Simulation summary

With HSE06 with spin–orbit coupling, we obtain for Ba8Bi4O17 [P1] a undoped conductivity over relaxation time (best conducting, 900 K) of 0.00049 ×10¹⁸ per Ω m s, a undoped conductivity over relaxation time (second, 900 K) of 0.00047 ×10¹⁸ per Ω m s and a undoped conductivity over relaxation time (third, 900 K) of 7e-07 ×10¹⁸ per Ω m s.

Calculations on Li2BaMg2Si2 [R-3m] with HSE06 with spin–orbit coupling yield a undoped conductivity over relaxation time (a, 300 K) of 2.1 ×10¹⁸ per Ω m s, a undoped conductivity over relaxation time (a, 600 K) of 6.3 ×10¹⁸ per Ω m s, a undoped conductivity over relaxation time (a, 900 K) of 12 ×10¹⁸ per Ω m s, a undoped conductivity over relaxation time (c, 300 K) of 2.1 ×10¹⁸ per Ω m s, a undoped conductivity over relaxation time (c, 600 K) of 6.1 ×10¹⁸ per Ω m s and a undoped conductivity over relaxation time (c, 900 K) of 11 ×10¹⁸ per Ω m s.

Calculations on SrAgScSe3 [P21/m] with r2SCAN with spin–orbit coupling (remark: The undoped crystal's own electrons and holes change the coefficient by 10 μV/K or more up to 10¹⁸ per cm³ at 900 K, and the second set's often at heavier doping and lower temperature too. Those values hang on the gap, and on giving electrons and holes the same relaxation time. r2SCAN usually makes a gap too narrow. HSE06 gives these bands a gap of 1.40 eV) yield a undoped conductivity over relaxation time (best conducting, 600 K) of 0.0016 ×10¹⁸ per Ω m s, a undoped conductivity over relaxation time (best conducting, 900 K) of 0.051 ×10¹⁸ per Ω m s, a undoped conductivity over relaxation time (second, 600 K) of 0.00083 ×10¹⁸ per Ω m s, a undoped conductivity over relaxation time (second, 900 K) of 0.025 ×10¹⁸ per Ω m s, a undoped conductivity over relaxation time (third, 600 K) of 0.00019 ×10¹⁸ per Ω m s and a undoped conductivity over relaxation time (third, 900 K) of 0.0049 ×10¹⁸ per Ω m s.

Calculations on silicon monotelluride (SiTe) [Cmc21] with r2SCAN with spin–orbit coupling (remark: The undoped crystal's own electrons and holes change the coefficient by 10 μV/K or more up to 10¹⁸ per cm³ at 600 K and up to 10¹⁹ at 900 K, and the second set's often at heavier doping and lower temperature too. Those values, of which some even have their sign reversed, hang on the gap, and on giving electrons and holes the same relaxation time. r2SCAN usually makes a gap too narrow. HSE06 gives these bands a gap of 0.91 eV) yield a undoped conductivity over relaxation time (c, 300 K) of 4.9e-05 ×10¹⁸ per Ω m s, a undoped conductivity over relaxation time (c, 600 K) of 0.056 ×10¹⁸ per Ω m s and a undoped conductivity over relaxation time (c, 900 K) of 0.74 ×10¹⁸ per Ω m s.